Computed values

r²SCAN+SOC gives CaMg$_{30}$ZnO$_{32}$ in #123 a valence-band spin-splitting energy of 0.00 meV, a VB spin-splitting coefficient α of 0.00 eV Å, a conduction-electron spin splitting of 0.00 meV and a CB spin-splitting coefficient α of 0.00 eV Å.

r²SCAN+U gives K$_{14}$Fe$_{4}$O$_{13}$ in #14 an electron effective mass along the b axis of 0.66 mₑ and a conduction-band effective mass normal to that direction of 0.58 mₑ.

r2SCAN gives Sc$_{3}$Nb$_{2}$WC$_{6}$ in #12 a lightness in the CIE L*a*b* color space of 73, a color coordinate a* of 1, a CIELAB yellow-blue coordinate b* of 5 and a C* (CIELAB color) of 5.

r2SCAN gives Sr$_{2}$ZnS$_{3}$ in #62 a conduction-band density-of-states effective mass of 0.53 mₑ, a N$_{C}$ (300 K) of 9.8e+18 per cm³, an energy distance from the lowest conduction band to the next of 0.05 eV, a hole eff. mass of 1.3 mₑ, a hole density-of-states effective mass of 1.7 mₑ and a valence band effective density of states N$_{v}$ at room temperature of 5.5e+19 per cm³.

v2-sregTM gives TaW$_{4}$MoAs$_{6}$ in #156 (+1.6% uniaxial deformation along [0001]) a computed band gap E$_{g}$ of 0.00 eV.

SevenNet-0 (machine-learned potential) gives Rb$_{2}$ThPbSeS$_{3}$ in #6 a volume of 31.9 Å³/atom.

HSE06 predicts that Na4Cu6Mg2As4S13 in I-42m has a formation enthalpy of -0.65 eV per atom.

r2SCAN gives LaPt2GaAl in P4/nmm an electric field gradient (EFG) V$_{zz}$ at lanthanum nuclei of 5.63 ×10²¹ V/m², an electric field gradient asymmetry η at the lanthanum nucleus of 0.00, a La NQCC (absolute value) of 28.0 MHz, a highest zero-field quadrupole resonance frequency of the La nuclei of 6.01 MHz, an electric field gradient (EFG) V$_{zz}$ at gallium nuclei of -2.00 ×10²¹ V/m² and an electric field gradient asymmetry η at the gallium nucleus of 0.00.

PBEsol gives MgSc2N in P63/mmc (+1.5% biaxial strain in the (0001) plane) a DOS near E$_{F}$ (about ±0.2 eV) of 0.987 states/eV per atom, an E(ε) − E(0) of 4.973 meV/atom and an average in-plane stress (tensile positive) of 3.152 GPa.

r2SCAN predicts that CuAu-type In$_{0.5}$Ga$_{0.5}$As has a Fröhlich-model mass m* of valence-band holes of 0.25 mₑ and a m$_{e}$* (Fröhlich model) of 0.029 mₑ.

HSE06 gives RbCeAlS$_{4}$ in #11 a computed band gap E$_{g}$ of 1.37 eV.

r2SCAN gives K$_{2}$Mg$_{2}$PoO$_{6}$ in #12 a formation enthalpy of -1.90 eV per atom.

r2SCAN predicts that Sc$_{4}$AlSnN in #63 has a number of 3d electrons per scandium atom in filled states of 1.7, a normalized first moment of the occupied Sc 3d projected density of states about E$_{F}$ of -2.20 eV, a number of 3p electrons per aluminum atom in filled states of 2.8, a normalized first moment of the occupied Al 3p projected density of states about E$_{F}$ of -1.47 eV, a number of 5s electrons per tin atom in filled states of 1.4 and a normalized first moment of the occupied Sn 5s projected density of states about E$_{F}$ of -7.77 eV.

r²SCAN+SOC predicts that TeS in #1 (remark: The undoped crystal's own electrons and holes change the coefficient by 10 μV/K or more up to 10¹⁸ per cm³ at 900 K, and the second set's often at heavier doping and lower temperature too. Those values hang on the gap, and on giving electrons and holes the same relaxation time. r2SCAN usually makes a gap too narrow. HSE06 gives these bands a gap of 1.33 eV) has a Seebeck coefficient along the most conductive principal axis at 600 K without doping of 598 uV/K, a Seebeck coefficient along the most conductive principal axis at 900 K without doping of 454 uV/K, an undoped Seebeck coefficient along the second-best conducting direction at 600 K of 142 uV/K, an undoped Seebeck coefficient along the second-best conducting direction at 900 K of 102 uV/K and an intrinsic thermopower along the third most conductive direction at 600 K of -157 uV/K.

r2SCAN gives Y2ScAl3 in P4/mmm a real part of the dielectric function at 633 nm of 0.10 and an ε$_{2}$ at 633 nm of 30.

r²SCAN+rVV10 predicts that a film of YSi$_{2}$(001) [I4$_{1}$/amd] on Ba$_{2}$NF(10$\bar{1}$4) [R$\bar{3}$m] has a shortest interatomic distance across the interface of 1.76 angstrom and an interface dipole potential of 3.36 eV.

r²SCAN with HSE06 band edges predicts that a vacancy on the Ga sublattice in ordered In$_{1.5}$Ga$_{0.5}$O$_{3}$ in #206 (defect formation energy minimized over growth conditions) (remark: further charges may be stable) has a defect formation energy E^f for a mid-gap Fermi level of 6.08 eV.

Measurements on La2Hf2O7 (Fd-3m) find a band gap of 5.6 eV (film, photoconductivity). G0W0@r²SCAN gives pyrochlore LHO a computed G₀W₀ quasiparticle band gap of 6.48 eV.

r2SCAN gives Ca$_{2}$NiPt$_{3}$As$_{4}$ in #115 a lightness in the CIE L*a*b* color space of 74, a color coordinate a* of 9, a CIELAB yellow-blue coordinate b* of 14 and a C* (CIELAB color) of 16.

r²SCAN+rVV10 shifted to the HSE06 gap gives Th$_{2}$NBr$_{3}$ in #12 a computed excess of the optical onset over the energy gap of 0.08 eV, a photon energy at which the direct absorption coefficient reaches 10 μm⁻¹ of 0.94 eV, a direct absorption coefficient at 589 nm of 17 per μm and a η$_{max}$ of an ideal 0.5 μm thick solar cell (direct transitions only) of 23.3 %.

r2SCAN predicts that BaPdAl in #57 has a computed band gap E$_{g}$ of 0.00 eV.

r2SCAN predicts that delta-Pd$_{2}$Al$_{3}$ (calculated at 300 K) (remark: metallic, and in good metals electrons carry most of the heat; the lattice part leaves out scattering by electrons, so may be too high) has a lattice thermal conductivity of 9.2 W/(m·K), an isotope-pure lattice thermal conductivity (LTC) of 9.4 W/(m·K), a polycrystalline lattice thermal conductivity (100 nm grain size) of 4.9 W/(m·K), a lattice thermal diffusivity of 3.9 mm²/s, a heat capacity at constant volume (C$_{v}$) of 2.37 MJ/(m³ K) and a mode-heat-capacity-weighted average anharmonic linewidth as a percentage of frequency of 1.3.

r2SCAN predicts that Ag$_{2}$Sc$_{2}$NpS$_{6}$ in #12 has a conduction-band density-of-states effective mass of 8.2 mₑ, a N$_{C}$ (300 K) of 5.9e+20 per cm³, a CB1–CB2 separation within the CBM spin channel of 0.00 eV, a hole eff. mass of 1.4 mₑ, a hole density-of-states effective mass of 1.8 mₑ and a valence band effective density of states N$_{v}$ at room temperature of 6.2e+19 per cm³.

WC predicts that B2 CaCd in #221 (remark: doubtful: it includes the strain energy of another functional's geometry) has an energy relative to the Pnma phase of -48.29 meV/atom.